Calculated properties

crystal	symmetry	system	theory	wavenumber of the lowest-lying optical phonon at the Brillouin zone centre (negative if imaginary) [cm-1]
monoclinic ordered In0.8Al0.2Sb0.6P0.4	No. 8	ε_biax = -0.5% in the (001) plane	DFT-r2SCAN	39.89